Tl2PbPuCl8 (space group P2/m)
functional: r2SCAN+rVV10
hole eff. mass (in-plane): 1.9 m0
hole DOS effective mass: 2.2 m0
effective density of states for holes at T = 300 K: 8.3e+19 per cm³
valence-band separation E_v1 − E_v2 within the VBM spin channel: 0.06 eV
separation of the valence-band edges of the two spin channels: 0.16 eV